{"formula": "ZnIn(PO4)(SO4)", "sg": "I-4m2", "xc": "r²SCAN", "mean atomic volume [A^3/atom]": 10.7}
{"formula": "ZrSi2(010)/CaGe2O5(010)", "xc": "r2SCAN+rVV10", "shortest interatomic distance across the interface [angstrom]": 2.01, "dipole-induced potential shift at the interface [eV]": -0.794}
{"formula": "orthorhombic barium hydroxybromide", "sg": "Pnma, No. 62", "case": "vacant hydrogen site (Va_H)", "xc": "DD-RSH-CAM", "donor level (1+/0) above Ev [eV]": 1.56, "donor ionization energy (1+/0) [eV]": 5.98, "acceptor ionization energy (0/1-) [eV]": 3.98, "acceptor level (0/1-) below Ec [eV]": 3.56}
{"formula": "orthorhombic ordered Ba2Zn0.5Cd0.5", "sg": "Cmmm, No. 65", "case": "(001) in-plane biaxial strain of -4.5%, no out-of-plane cell relaxation", "xc": "r²SCAN", "remark": "without LO-TO splitting", "ω_max(Γ) [cm^-1]": 111}
{"formula": "tetragonal Bi2CoFeO6", "sg": "P4mm, No. 99", "xc": "r2SCAN+U", "energy above the convex hull [meV/atom]": 34, "D_calc [g/cm3]": 7.91, "energy of formation including the spin-orbit interaction [eV atom⁻¹]": -1.297}
{"formula": "monoclinic Cs6Au2ICl2", "sg": "C2/m, No. 12", "xc": "HSE06", "theoretical band gap [eV]": 0.00}
{"formula": "Hg0.1875Cd0.8125S0.75Te0.25/In0.0625Al0.1875Ga0.75Sb heterojunction grown on GaSb(110)", "xc": "HSE06 + spin-orbit coupling", "remark": "this method failed a lab check: barrier for electrons", "CBO (In0.0625Al0.1875Ga0.75Sb − Hg0.1875Cd0.8125S0.75Te0.25) [eV]": 0.986}
{"formula": "BaScCr2O8", "sg": "P-3m1", "xc": "r2SCAN+U", "number of electrons in occupied 5p states per Ba atom": 5.9, "DOS-weighted average of E − EF over occupied Ba 5p states [eV]": -12.69, "number of electrons in occupied 3d states per Sc atom": 1.1, "DOS-weighted average of E − EF over occupied Sc 3d states [eV]": -5.23, "number of electrons in occupied 3d states per Cr atom": 3.9, "DOS-weighted average of E − EF over occupied Cr 3d states [eV]": -5.84}